Task: estimate the r2SCAN+U+rVV10 result for Tl2MoBr4Cl2 (C2/m).
Answer: magnitude of the spin contribution to the molybdenum magnetic moment in the presence of SOC 1.46 Bohr magnetons

Q: What does r²SCAN give for ordered Hf₀.₅Ti₀.₅Al (P4/mmm)?
A: The magnitude of the spin contribution to the titanium magnetic moment in the presence of SOC is 0.68 Bohr magnetons.

Task: estimate the r2SCAN+rVV10 result for Tl3CeAc2Te6 (C2/m).
Answer: magnitude of the spin contribution to the cerium magnetic moment in the presence of SOC 1.04 Bohr magnetons and total spin magnetic moment with spin-orbit coupling 0.99 μB per formula unit

Q: What does r2SCAN+U give for RaMn(CO3)F2 (P63/m)?
A: The magnitude of the spin contribution to the manganese magnetic moment in the presence of SOC is 4.15 Bohr magnetons.

Task: estimate the r²SCAN result for the calcium yttrium plutonium nitride CaY₂PuN₄ (P2/m).
Answer: magnitude of the spin contribution to the plutonium magnetic moment in the presence of SOC 3.48 Bohr magnetons and total spin magnetic moment with spin-orbit coupling 3.86 μB per formula unit

Q: What does r²SCAN give for the cerium plutonium nitride Ce₃PuN₆ (P1̄)?
A: The magnitude of the spin contribution to the plutonium magnetic moment in the presence of SOC is 1.87 Bohr magnetons and the total spin magnetic moment with spin-orbit coupling is 1.86 μB per formula unit.

Task: estimate the r²SCAN result for the sodium thallium technetium oxide NaTl₃Tc₂O₈ (C2/m).
Answer: magnitude of the spin contribution to the technetium magnetic moment in the presence of SOC 0.40 Bohr magnetons and total spin magnetic moment with spin-orbit coupling 1.99 μB per formula unit

Task: estimate the r2SCAN+U result for the thallium copper nickel fluoride Tl₂Cu₂NiF₆ (C2/m).
Answer: magnitude of the spin contribution to the nickel magnetic moment in the presence of SOC 1.74 Bohr magnetons

Task: estimate the r2SCAN+U result for Pu3Cl3F5 (P-62m).
Answer: magnitude of the spin contribution to the plutonium magnetic moment in the presence of SOC 4.55 Bohr magnetons and total spin magnetic moment with spin-orbit coupling 15.56 μB per formula unit

Q: What does r²SCAN give for CoIr₄ intermetallic (I4/m)?
A: The magnitude of the spin contribution to the cobalt magnetic moment in the presence of SOC is 1.94 Bohr magnetons.

Task: estimate the r2SCAN+U+rVV10 result for FeSbO₂Br (P2₁).
Answer: magnitude of the spin contribution to the iron magnetic moment in the presence of SOC 3.43 Bohr magnetons

Q: What does r²SCAN give for the thallium copper manganese sulfide TlCuMnS₂ (I4̄m2)?
A: The magnitude of the spin contribution to the manganese magnetic moment in the presence of SOC is 3.92 Bohr magnetons.

Q: What does r2SCAN+rVV10 give for UTi3S8 (C2/m)?
A: The magnitude of the spin contribution to the uranium magnetic moment in the presence of SOC is 1.35 Bohr magnetons and the total spin magnetic moment with spin-orbit coupling is 1.88 μB per formula unit.

Task: estimate the r²SCAN result for the europium neptunium oxide EuNpO₃ (Pnma).
Answer: magnitude of the spin contribution to the europium magnetic moment in the presence of SOC 6.58 Bohr magnetons, magnitude of the spin contribution to the neptunium magnetic moment in the presence of SOC 2.59 Bohr magnetons and total spin magnetic moment with spin-orbit coupling 9.84 μB per formula unit

Q: What does r²SCAN give for the lead aluminum uranium sulfide Pb₂AlUS₆ (P2₁/c)?
A: The magnitude of the spin contribution to the uranium magnetic moment in the presence of SOC is 1.08 Bohr magnetons.

Q: What does r²SCAN give for ZrAuGa intermetallic (P6₃/mmc)?
A: The magnitude of the spin contribution to the zirconium magnetic moment in the presence of SOC is 0.21 Bohr magnetons.

Task: estimate the r²SCAN result for MnCo₃Pt₄ intermetallic (Pmma).
Answer: magnitude of the spin contribution to the manganese magnetic moment in the presence of SOC 3.80 Bohr magnetons, magnitude of the spin contribution to the platinum magnetic moment in the presence of SOC 0.33 Bohr magnetons and total spin magnetic moment with spin-orbit coupling 11.20 μB per formula unit

Task: estimate the r2SCAN+rVV10 result for the sodium lanthanum cerium telluride Na₃La₂CeTe₆ (C2/m).
Answer: magnitude of the spin contribution to the cerium magnetic moment in the presence of SOC 1.03 Bohr magnetons

Q: What does r²SCAN give for CoRh3Ir12 (P4/mmm)?
A: The magnitude of the spin contribution to the cobalt magnetic moment in the presence of SOC is 2.01 Bohr magnetons.

Q: What does r²SCAN give for CoPt₂Zn intermetallic (P4/mmm)?
A: The magnitude of the spin contribution to the cobalt magnetic moment in the presence of SOC is 2.22 Bohr magnetons, the magnitude of the spin contribution to the platinum magnetic moment in the presence of SOC is 0.20 Bohr magnetons and the total spin magnetic moment with spin-orbit coupling is 2.48 μB per formula unit.

Q: What does r²SCAN give for the tungsten iron boride WFeB₄ (P6̄m2)?
A: The magnitude of the spin contribution to the iron magnetic moment in the presence of SOC is 1.55 Bohr magnetons.

Task: estimate the r²SCAN result for CoIr intermetallic (P2/m).
Answer: magnitude of the spin contribution to the cobalt magnetic moment in the presence of SOC 1.96 Bohr magnetons

Q: What does r2SCAN+rVV10 give for the potassium cerium hafnium sulfide K₃Ce₂HfS₆ (C2/m)?
A: The magnitude of the spin contribution to the cerium magnetic moment in the presence of SOC is 1.02 Bohr magnetons.

Q: What does r²SCAN give for the barium calcium rhenium oxide Ba₂CaReO₆ (Fm3̄m)?
A: The magnitude of the spin contribution to the rhenium magnetic moment in the presence of SOC is 0.43 Bohr magnetons and the total spin magnetic moment with spin-orbit coupling is 0.96 μB per formula unit.